Ir2AuZn3 intermetallic (space group Cmmm) by r²SCAN → ΔHf -0.24 eV/atom
Ca3NF3 (space group Pm-3m) by HSE → ΔHf -2.91 eV/atom
lithium lutetium oxide Li3LuO3 (space group R-3) by HSE → ΔHf -2.50 eV/atom
PbSiP2 (space group I-42d) by r2SCAN+SOC → ΔHf -0.02 eV/atom
yttrium orthovanadate (space group P4/nbm) by r²SCAN → ΔHf -3.22 eV/atom
BaSr3Pd (space group I4mm) by PET-OMat-S (machine-learned potential) → ΔHf -0.29 eV/atom
lead uranium fluoride PbUF6 (space group Cmme) by r2SCAN+U → ΔHf -3.49 eV/atom
α-Zr2N2S by r²SCAN → ΔHf -1.97 eV/atom
LaHfPd2 intermetallic (space group R-3m) by r²SCAN → ΔHf -0.65 eV/atom
Fe3Au2 intermetallic (space group I4/mmm) by r²SCAN → ΔHf 0.03 eV/atom
LiRuSi2O6 (space group R3) by SOGGA → ΔHf -2.01 eV/atom
magnesium phosphide (space group P-3m1) by r²SCAN → ΔHf -0.78 eV/atom [lab value: Mg3P2 (cubic, Ia-3): formation enthalpy -466 kJ/mol]
ScFeGa5 intermetallic (space group P4/mmm) by HSE → ΔHf -0.21 eV/atom
Tm2C2Te (space group C2/c) by r²SCAN → ΔHf -0.90 eV/atom
GdSeO3Cl (space group Pnma) by rMS-RPBEl (remark: doubtful: it includes the strain energy of another functional's geometry) → ΔHf -1.87 eV/atom
silver palladium tin fluoride AgPdSn2F11 (space group C2/m) by r²SCAN → ΔHf -2.22 eV/atom
Ba6AuZn5 intermetallic (space group Cmmm) by r²SCAN → ΔHf -0.25 eV/atom
barium strontium oxide Ba2SrO3 (space group Cmcm) by r²SCAN → ΔHf -2.78 eV/atom
L12 Fe3Pt (space group Pm-3m) by r2SCAN+rVV10 → ΔHf -0.15 eV/atom
Li2PdF3Br (space group Amm2) by RPA@r2SCAN (remark: doubtful: it includes the strain energy of another functional's geometry) → ΔHf -1.87 eV/atom
TaNbMo4 intermetallic (space group P-3m1) by PET-OMat-S (machine-learned potential) → ΔHf -0.09 eV/atom
Hg3CdGe2Si2P8 (space group C2) by r²SCAN → ΔHf -0.01 eV/atom
MgRh2B2 (space group I4/mmm) by TM → ΔHf -0.41 eV/atom
Fe5Sn intermetallic (space group Cmmm) by r²SCAN → ΔHf 0.05 eV/atom